| formula | space group | functional | remark | B/G | longitudinal wave velocity [km/s] | transverse sound velocity [km/s] | average acoustic velocity [km/s] | Debye temperature (ΘD) [K] | minimum lattice thermal conductivity [W m-1 K-1] |
|---|---|---|---|---|---|---|---|---|---|
| orthorhombic ScNiIn2 intermetallic | Cmcm | DFT (r2SCAN) | metallic, and in good metals electrons carry most of the heat | 2.19 | 4.64 | 2.47 | 2.76 | 308 | 0.75 |
| cubic HfTaCr4 intermetallic | F-43m | DFT (r2SCAN) | metallic, and in good metals electrons carry most of the heat | 2.59 | 5.60 | 2.83 | 3.17 | 391 | 1.1 |
| monoclinic Cu2Au2Zn intermetallic | C2/m | DFT (r2SCAN) | metallic, and in good metals electrons carry most of the heat | 5.08 | 3.72 | 1.47 | 1.66 | 204 | 0.63 |
| WMo3Te4Se4 | P3m1 | r2SCAN+rVV10 | - | 1.37 | 3.39 | 2.06 | 2.28 | 238 | 0.52 |
| MnInO3 | P63cm | r2SCAN+U | - | 2.68 | 6.65 | 3.32 | 3.73 | 490 | 1.4 |
| rhombohedral Ba3Pt2 intermetallic | R-3m | r2SCAN+rVV10 | metallic, and in good metals electrons carry most of the heat | 3.30 | 2.04 | 0.95 | 1.06 | 93 | 0.19 |
| monoclinic bismuth zinc vanadium oxide BiZnVO5 | P21/c | DFT (r2SCAN) | - | 2.15 | 4.43 | 2.37 | 2.65 | 328 | 0.88 |
| Ca2Fe22O33 | P1 | r2SCAN+U | - | 2.48 | 7.35 | 3.76 | 4.22 | 563 | 1.7 |
| tetragonal Ta5VPt2 intermetallic | P-4m2 | DFT (r2SCAN) | metallic, and in good metals electrons carry most of the heat | 2.04 | 4.81 | 2.62 | 2.92 | 340 | 0.86 |
| trigonal CaFeO6Te | P-31c | r2SCAN+U | - | 2.11 | 6.12 | 3.30 | 3.68 | 470 | 1.3 |
| orthorhombic CaZn10Al2 intermetallic | Fmmm | DFT (r2SCAN) | metallic, and in good metals electrons carry most of the heat | 1.49 | 5.02 | 2.99 | 3.31 | 393 | 0.98 |
| rhombohedral nickel palladium telluride NiPdTe6 | R-3 | r2SCAN+rVV10 | metallic, and in good metals electrons carry most of the heat | 2.81 | 3.64 | 1.79 | 2.01 | 206 | 0.47 |
| monoclinic zinc manganese indium sulfide ZnMnIn4S8 | Cm | r2SCAN+rVV10 | - | 2.32 | 4.09 | 2.14 | 2.39 | 250 | 0.57 |
| tetragonal strontium tin fluoride SrSnF4 | P4/nmm | r2SCAN+rVV10 | - | 2.06 | 3.45 | 1.87 | 2.09 | 251 | 0.65 |
| Nb2Mn3Al | P63/mmc | DFT (r2SCAN) | metallic, and in good metals electrons carry most of the heat | 1.09 | 5.97 | 3.84 | 4.21 | 511 | 1.3 |
| tetragonal PtCu4Au5 intermetallic | P4/mmm | DFT (r2SCAN) | metallic, and in good metals electrons carry most of the heat | 5.30 | 3.62 | 1.41 | 1.59 | 193 | 0.59 |
| Co2MnGe | P4/mmm | DFT (r2SCAN) | metallic, and in good metals electrons carry most of the heat | 2.00 | 6.28 | 3.44 | 3.83 | 504 | 1.4 |
| rhombohedral sodium calcium ruthenium oxide NaCa3RuO6 | R-3c | DFT (r2SCAN) | - | 1.79 | 6.89 | 3.90 | 4.33 | 558 | 1.5 |
| tetragonal lanthanum palladium aluminum silicide LaPd2Al4Si | P4/nmm | DFT (r2SCAN) | metallic, and in good metals electrons carry most of the heat | 2.02 | 5.77 | 3.15 | 3.52 | 396 | 0.96 |
| orthorhombic strontium zinc phosphide Sr2ZnP | Amm2 | r2SCAN+rVV10 | metallic, and in good metals electrons carry most of the heat | 1.46 | 4.46 | 2.67 | 2.95 | 292 | 0.60 |
| BaPdAu2In4 | R-3m | DFT (r2SCAN) | metallic, and in good metals electrons carry most of the heat | 5.90 | 2.66 | 0.99 | 1.12 | 114 | 0.30 |